Simulation summary

- zincblende aluminum monophosphide: r2SCAN (remark: without LO-TO splitting) highest zone-center phonon 439 cm-1 [observed: zone-centre TO phonon = 54.6 meV, or 440 cm⁻¹ (300 K)]
- Pt8Cu5Al2 (I4/m): r2SCAN formation energy -0.38 eV/atom
- barium–oxygen complex in GaN: VASP (HSE06 on PBE+U geometries) level above the valence edge 0.8766 eV, log10 of the hole capture coefficient -7.82 cm³/s, radiative electron capture coefficient 1.04 10⁻¹³ cm³/s
- TlYSe2 (I4/mcm): vdW-DF2 (remark: without LO-TO splitting) highest zone-center phonon 222 cm-1
- Re3As (Pm-3n), no spin: PBE formation energy 0.78 eV/atom
- Ga30In6N36 containing carbon as an impurity: VASP (PBE) level above the valence edge 0.5197 eV, log10 of the hole capture coefficient -6.15 cm³/s, DLTS peak temperature 239 K, luminescence energy 1.92 eV
- AlB2-type yttrium diboride (P6/mmm): PET-OMAD-S (machine-learned potential) bulk modulus 154 GPa
- AuAsF6 (R-3m): r2SCAN density 6.18 g/cm³, energy above competing phases 49 meV/atom, cohesive energy 3.25 eV/atom